Calculated properties

Mn2FeF6 (space group P42/mnm) | r2SCAN+U | total magnetic moment 0.00 μB/formula unit
NpMn2Ge2 (space group I4/mmm) | r2SCAN meta-GGA | total magnetic moment 0.00 μB/formula unit
OsP4 (space group C2/c) | r2SCAN meta-GGA | total magnetic moment 0.00 μB/formula unit
Y3AlSi5 (space group I41md) | DFT (PBEsol) | total magnetic moment 0.00 μB/formula unit